Computed values

Task: estimate the r²SCAN + SOC result for holes in monoclinic Sr2Bi2O2Te3 (space group C2/m, No. 12) (remark: The undoped crystal's own electrons and holes change the coefficient by 10 μV/K or more up to 10¹⁹ per cm³ at 900 K, and the second set's often at heavier doping and lower temperature too. Those values hang on the gap, and on giving electrons and holes the same relaxation time. r2SCAN usually makes a gap too narrow. HSE06 gives these bands a gap of 0.84 eV).
Answer: Seebeck coefficient α for a doping density of 1e+18/cm³ at 900 K 269 μV/K, Seebeck coefficient α for a doping density of 1e+19/cm³ at 900 K 403 μV/K, Seebeck coefficient α for a doping density of 1e+20/cm³ at 900 K 238 μV/K and Seebeck coefficient α for a doping density of 1e+21/cm³ at 900 K 83 μV/K

Task: estimate the HSE06 + SOC result for holes in La2GaN3 (space group C2/c).
Answer: Seebeck coefficient α for a doping density of 1e+18/cm³ at 900 K 744 μV/K, Seebeck coefficient α for a doping density of 1e+19/cm³ at 900 K 545 μV/K, Seebeck coefficient α for a doping density of 1e+20/cm³ at 900 K 349 μV/K and Seebeck coefficient α for a doping density of 1e+21/cm³ at 900 K 167 μV/K

Q: What does HSE06 + SOC give for holes in ThGa2 (space group I41/amd)?
A: The Seebeck coefficient α for a doping density of 1e+18/cm³ at 900 K is 3 μV/K, the Seebeck coefficient α for a doping density of 1e+19/cm³ at 900 K is 7 μV/K, the Seebeck coefficient α for a doping density of 1e+20/cm³ at 900 K is 42 μV/K and the Seebeck coefficient α for a doping density of 1e+21/cm³ at 900 K is 85 μV/K.

Task: estimate the r²SCAN + SOC result for n-type carriers in monoclinic Ba2LaBiO6 (barium lanthanum bismuth oxide) (space group C2/m, No. 12).
Answer: Seebeck coefficient α for a doping density of 1e+18/cm³ at 900 K -609 μV/K, Seebeck coefficient α for a doping density of 1e+19/cm³ at 900 K -413 μV/K, Seebeck coefficient α for a doping density of 1e+20/cm³ at 900 K -234 μV/K and Seebeck coefficient α for a doping density of 1e+21/cm³ at 900 K -98 μV/K